DFT results

Rb2Pu2TiSe6 [C2/m]; r²SCAN+rVV10; abs(CQ) for Ti: 5.80 MHz; highest pure quadrupole resonance frequency of titanium: 1.13 MHz
SrNpBr6 [R-3]; r²SCAN+U; abs(CQ) for Br: 104 MHz; highest pure quadrupole resonance frequency of bromine: 52.8 MHz
Sr2HfTe4 [Pbam]; r²SCAN+rVV10; abs(CQ) for Hf: 1316 MHz; highest pure quadrupole resonance frequency of hafnium: 282 MHz
Cs2KTl3Cl6 [C2/m]; r²SCAN+rVV10; abs(CQ) for K: 2.33 MHz; highest pure quadrupole resonance frequency of potassium: 1.28 MHz
Li2EuSiS4 [I-42m]; r²SCAN; abs(CQ) for Eu: 60.6 MHz; highest pure quadrupole resonance frequency of europium: 18.2 MHz; EFG tensor eigenvalue Vzz for Si: 0.36 ×10²¹ V/m²; Si quadrupolar asymmetry parameter ηQ: 0.00; EFG tensor eigenvalue Vzz for S: 10.3 ×10²¹ V/m²; S quadrupolar asymmetry parameter ηQ: 0.20
SrPd9Al2 [I41/amd]; r²SCAN; abs(CQ) for Al: 6.34 MHz; highest pure quadrupole resonance frequency of aluminum: 1.88 MHz
C8H7CuO2S [Pc]; r²SCAN+rVV10; abs(CQ) for S: 26.7 MHz; highest pure quadrupole resonance frequency of sulfur: 13.5 MHz
Ti2NbV2B6 [Cmmm]; r²SCAN; abs(CQ) for Nb: 31.3 MHz; highest pure quadrupole resonance frequency of niobium: 5.22 MHz; EFG tensor eigenvalue Vzz for V: 1.67 ×10²¹ V/m²; V quadrupolar asymmetry parameter ηQ: 0.43; abs(CQ) for V: 2.10 MHz; highest pure quadrupole resonance frequency of vanadium: 0.442 MHz
Mn2CuZn9 [P-1]; r²SCAN; abs(CQ) for Cu: 12.1 MHz; highest pure quadrupole resonance frequency of copper: 6.14 MHz
KNa4GaO4 [Pbca]; r²SCAN; abs(CQ) for Ga: 6.62 MHz; highest pure quadrupole resonance frequency of gallium: 3.37 MHz
double perovskite Ca2InNbO6; r²SCAN; abs(CQ) for In: 37.4 MHz; highest pure quadrupole resonance frequency of indium: 5.77 MHz; EFG tensor eigenvalue Vzz for Nb: -1.65 ×10²¹ V/m²; Nb quadrupolar asymmetry parameter ηQ: 0.94; abs(CQ) for Nb: 12.8 MHz; highest pure quadrupole resonance frequency of niobium: 1.97 MHz
Zr2Cu4Zn5 [Fmmm]; r²SCAN; abs(CQ) for Cu: 11.3 MHz; highest pure quadrupole resonance frequency of copper: 5.85 MHz
RbSrSiO3(OH) [P21]; r²SCAN; abs(CQ) for Sr: 54.9 MHz; highest pure quadrupole resonance frequency of strontium: 8.46 MHz; EFG tensor eigenvalue Vzz for H: 2.47 ×10²¹ V/m²; H quadrupolar asymmetry parameter ηQ: 0.08; abs(CQ) for H: 0.171 MHz; highest pure quadrupole resonance frequency of hydrogen: 0.131 MHz
LiSrN [Pnma]; r²SCAN; abs(CQ) for Sr: 58.6 MHz; highest pure quadrupole resonance frequency of strontium: 9.65 MHz; EFG tensor eigenvalue Vzz for N: 0.76 ×10²¹ V/m²; N quadrupolar asymmetry parameter ηQ: 0.50; abs(CQ) for N: 0.376 MHz; highest pure quadrupole resonance frequency of nitrogen: 0.329 MHz
CaScB4 [P6/mmm]; r²SCAN; abs(CQ) for Sc: 6.69 MHz; highest pure quadrupole resonance frequency of scandium: 1.43 MHz; EFG tensor eigenvalue Vzz for B: 0.81 ×10²¹ V/m²; B quadrupolar asymmetry parameter ηQ: 0.00; abs(CQ) for B: 0.794 MHz; highest pure quadrupole resonance frequency of boron: 0.397 MHz
Mg14VZn [Amm2]; r²SCAN; abs(CQ) for Zn: 9.21 MHz; highest pure quadrupole resonance frequency of zinc: 2.73 MHz